Simulation summary

* BC8 Si: LDA unit cell volume 283.9 Å³, number of atoms in the cell 16
* PdCuSn6 (R-3): MACE-MPA-0 (machine-learned potential) unit cell volume (hexagonal axes, 24 atoms) 587.7 Å³